Simulation summary

Formula & Symmetry & Theory & Result \\
\hline
In$_{3}$S$_{2}$Te$_{2}$ & #12 & PET-OMat-S (machine-learned potential) & volume of the unit cell 385.8 Å³; number of formula units Z 2 \\
As$_{2}$K$_{3}$Na$_{6}$P & #71 & r2SCAN meta-GGA & unit cell volume (24 atoms) 579.1 Å³ \\